Computed values

| crystal | symmetry | case | theory | remark | result |
|---|---|---|---|---|---|
| Ca₃IrIn₃Sn₂(11-20) surface | P-62m, hexagonal | In-terminated, with 2 Ca beneath | r²SCAN | - | E_vac − E_F 2.87 eV |
| ScHfTi₂C₄ | P2/m, monoclinic | - | GGA-PBEsol | without LO-TO splitting | maximum zone-center phonon frequency (no LO-TO splitting) 693 cm-1 |
| Cr₂FeIr₉ | P4/mmm, tetragonal | - | r²SCAN | - | electric field gradient V_zz at Cr -0.11 ×10²¹ V/m²; Cr-site field-gradient asymmetry parameter 0.00; modulus of the chromium nuclear quadrupole coupling e²Qq/h 0.417 MHz; highest-frequency Cr NQR line 0.209 MHz; electric field gradient V_zz at Fe 0.97 ×10²¹ V/m²; Fe-site field-gradient asymmetry parameter 0.00 |
| NaIrS₂ | R-3m, rhombohedral | - | HSE | - | calculated minimum direct energy gap 1.542 eV |
| calcium copper selenite (CaCu(SeO₃)₂) | C2/c, monoclinic | - | r²SCAN | - | single-axis rms displacement u_rms (Ca, 298 K) 0.104 Å; single-axis rms displacement u_rms (Cu, 298 K) 0.100 Å; single-axis rms displacement u_rms (Se, 298 K) 0.096 Å; single-axis rms displacement u_rms (O, 298 K) 0.116 Å |
| NbMnAs(10-10) surface | P-62m, hexagonal | 16.7 Å thick | r²SCAN | not the ground state; doubtful | E_vac − E_F 4.06 eV |
| MnTaO₄ | C2/m, monoclinic | - | r2SCAN+U | - | ΔE_f -2.69 eV/atom |
| InGa₅As₃Sb₃ | P3m1, trigonal | - | N12 | - | elastic modulus C44 30.19 GPa; VRH Poisson's ratio 0.250; Vickers hardness (empirical model) 4.960 GPa; polycrystalline longitudinal sound velocity 4.236 km s⁻¹; transverse sound velocity v_t of the polycrystalline aggregate 2.444 km s⁻¹; elastic-constant Debye temperature T_D 270.9 K |
| ordered Ga₀.₈Al₀.₂As | I-4, tetragonal | light: sun, lifetime: 1, gap: HSE06, bands: semilocal | a photovoltaic cell's simulation (drift-diffusion, with HSE06's gap and AMSET on r2SCAN's bands) | - | power conversion efficiency (PCE) under sunlight 19.5 %; open-circuit voltage (V_OC) in sunlight 0.94 V; short-circuit current per unit incident power under solar illumination 254 mA/W; solar cell fill factor in sunlight 81 % |
| Pb₃Hg₂Se₂Te₃ | Immm, orthorhombic | - | MACE-MPA-0 (machine-learned potential) | - | lowest optical phonon frequency at Γ (imaginary shown as negative) -64.07 cm-1 |
| Na₆AgCl₈ | Fm-3m, cubic | - | r²SCAN | - | real part of the relative permittivity at 633 nm 2.9; imaginary permittivity ε″ at 633 nm 1.4 |
| Cs₂VPoSe₂ | C2/m, monoclinic | - | HSE | - | size of the largest magnetic moment inside any vanadium atomic sphere 0.85 μB |
| hexagonal MnFeGe | - | - | r²SCAN | - | avg. Bader vol. (Mn) 11.2 Å^3; avg. Bader vol. (Fe) 12.0 Å^3; avg. Bader vol. (Ge) 16.3 Å^3 |
| PbSnO3 | R-3 | (11-20) surface, 10.9 Å film | HSE | - | surface ionization potential (IP) 6.93 eV |
| La₃SbS₂ | Immm, orthorhombic | - | HSE | - | calculated VBM–CBM gap 0.00 eV |
| bilayer with In2Se3-tet on top of germanium selenide | - | - | r2SCAN+rVV10 with HSE06 band edges | this method failed a lab check: barrier for holes | valence band offset ΔE_v (positive if lower in In₂Se₃-tet) 0.512 eV |
| LiV₂Co₂Pd₇ | P4/mmm, tetragonal | - | GGA-PBEsol | the magnetic order is undecided | magnetic moment 0.16 μB/atom |
| lanthanum copper oxyselenide (LaCuOSe) | P4/nmm, tetragonal | - | r²SCAN | - | bulk modulus B 83 GPa |
| La₅NiFe₄O₁₅ | C2/m, monoclinic | - | r2SCAN+U | - | g(E_F) 0.032 per eV per atom |
| Nb₃W₅ | Im-3m, cubic | - | r²SCAN | - | real part of the relative permittivity at 633 nm -5.0; imaginary permittivity ε″ at 633 nm 22 |
| C₂₆H₁₆O₂ | P2₁/c, monoclinic | - | HSE06+D3(BJ) | doubtful: the cell isn't fully relaxed | calculated minimum direct energy gap 2.602 eV; directionally averaged hole effective mass (harmonic mean) 1.927 m_0 |
| BaVMoO₆ | C2, monoclinic | - | r2SCAN+U | - | m(V) 0.77 μB; m(Mo) 0.07 μB |
| Rb₂(OH)Br | P2₁/m, monoclinic | O vacancy defect | DD-RSH-CAM | further charges may be stable | (2+/0) defect level above the top of the valence band 3.54 eV; (2+/0) defect level below the bottom of the conduction band 4.10 eV |
| EuGaSn | P6₃/mmc, hexagonal | - | r²SCAN | - | plasma energy ħω_p 1.31 eV; RMS Fermi velocity 2.85 ×10⁵ m/s; resistivity–mean free path product (ρλ) 86.8 ×10⁻¹⁶ Ω m²; ħω_p,min 1.24 eV; maximum plasma energy ħω_p 1.35 eV; ρ × λ (best axis) 82.7 ×10⁻¹⁶ Ω m² |